Calculated properties

* monoclinic KTlS (P2<sub>1</sub>/m): HSE06 hybrid DFT calculated min. direct gap 2.42 eV, calculated band gap with SOC 2.10 eV, calculated lowest direct energy gap with spin–orbit effects 2.33 eV
* C13H9N2O3ReS (No. 2): r2SCAN+rVV10 shifted to the HSE06 gap calculated onset–gap separation (E<sub>onset</sub> − E<sub>gap</sub>) 0.06 eV, absorption threshold for vertical transitions at α = 10 μm⁻¹ 3.43 eV, α<sub>dir</sub>(589 nm) 0.00 per μm, ideal solar cell efficiency for a 0.5 μm thick absorber with direct absorption only 6.2 %
* LiLa2FeO6 (R-3): r2SCAN+U Pugh's ductility index (B/G) 1.96, longitudinal acoustic velocity 5.79 km s⁻¹, sound velocity v<sub>T</sub> (shear mode) 3.19 km s⁻¹, average acoustic velocity 3.55 km s⁻¹, T<sub>D</sub> 472 K, minimal lattice thermal conductivity (k<sub>min</sub>) 1.3 W m-1 K-1
* cubic Po (Pm-3m): HSE12s calculated energy gap 0.00 eV [experiment: band gap = 0 eV (metallic, no gap)]
* CsRb2SiF7 (P4/mbm), (110) surface, ending in half a plane of Cs2F2 over Rb, from the bulk band edges: HSE06 hybrid DFT surface electron affinity χ -0.95 eV
* tetragonal La<sub>2</sub>Ir<sub>4</sub>SnGe<sub>3</sub> (P-4m2): r2SCAN meta-GGA number of 5d electrons per lanthanum atom in filled states 2.1, band center ε_5d − E<sub>F</sub> of occupied La states -2.84 eV, number of 4f electrons per lanthanum atom in filled states 0.2, band center ε_4f − E<sub>F</sub> of occupied La states -1.94 eV, number of 5d electrons per iridium atom in filled states 8.1, band center ε_5d − E<sub>F</sub> of occupied Ir states -2.89 eV
* monoclinic Sr<sub>2</sub>Pd<sub>6</sub>InGe (C2/m): r2SCAN meta-GGA ħω_p 3.31 eV, root-mean-square Fermi velocity 5.36 ×10⁵ m/s, λ × ρ<sub>0</sub> 25.7 ×10⁻¹⁶ Ω m², smallest principal plasma frequency 2.79 eV, maximum plasma energy ħω_p 3.73 eV, best-axis ρλ 20.7 ×10⁻¹⁶ Ω m²
* GaSe, sheet, bilayer, 180° twist, Se above subsurface Se: MVS IP 6.06 eV